First-principles data

Sr2Ag3In4Al (P-4m2)
functional: DFT (r2SCAN)
reflectivity at 450 nm: 49 %
reflectivity at 550 nm: 57 %
reflectivity at 633 nm: 61 %
reflectivity at 650 nm: 61 %